1. rhombohedral CdP₈Sn₃ in R3̄, No. 148: DFT-PBEsol unit cell volume (hexagonal axes) 744.5 Å³, number of formula units Z 3, volume per atom 20.68 Å³